First-principles data

Sr2IrNiO6 (space group I4/m), La_Sr, substituted fraction x = 1/8 by DFT-r2SCAN (remark: doubtful) => net spin magnetic moment per cell 19 Bohr magnetons
Ta2Mo9 (space group C2/m) by DFT-r2SCAN => C46 -1.4 GPa